PBE+D3(BJ) gives NbMo$_{3}$S$_{8}$ [Imm2] a cell volume of 420.0 Å³ and a number of formula units Z of 2.
PET-MAD-S 1.6 (machine-learned potential) gives NaGaSi [P63/mmc] a cell volume of 133.2 Å³ and a number of formula units Z of 2.
PBE gives Ba2TiSnO6 [P4/mmm] a cell volume (10 atoms) of 137.9 Å³.
PET-MAD-S 1.6 (machine-learned potential) gives Ta$_{3}$TiNb$_{10}$Pd$_{2}$ [Pmmm] a cell volume (16 atoms) of 280.8 Å³.
r2SCAN gives LaMnSiF [R-3m] a cell volume (hexagonal axes, 24 atoms) of 480.2 Å³ and a volume per atom of 20.01 Å³.
r²SCAN+rVV10 predicts that AlB2-type BaGa$_{2}$ has a cell volume (3 atoms) of 85.14 Å³ and a volume per atom of 28.38 Å³.
r²SCANh gives LiAgZnBr4 [#82] a cell volume of 397.3 Å³ and a number of atoms in the cell of 14.
PBEsol gives collapsed tetragonal LaFe$_{2}$As$_{2}$ a cell volume (10 atoms) of 166.7 Å³.
HSE06 predicts that Eu4STe3 [C2/m] has a cell volume of 541.2 Å³ and a number of atoms in the cell of 16.
r²SCAN+U predicts that CuMnF4 [P2/c] has a cell volume (12 atoms) of 160.3 Å³.
PBEsol gives orthorhombic CsPbBr$_{3}$ a cell volume of 732.1 Å³ and a number of atoms in the cell of 20.
LDA predicts that PbSnTe2 [R-3m] has a cell volume (hexagonal axes, 12 atoms) of 382.5 Å³.